r²SCAN+rVV10 predicts that a BiOBr/ZrSeS heterobilayer has an interfacial binding energy (Eb) of 11.8 meV Å⁻², a d_interlayer of 3.42 Å and an interface dipole Δ of -0.0594 eV. r²SCAN+rVV10 gives a GeH/MoTeS heterobilayer (remark: unreliable, as it has next to no gap) an interfacial binding energy (Eb) of 10.25 meV Å⁻² and a d_interlayer of 2.595 Å.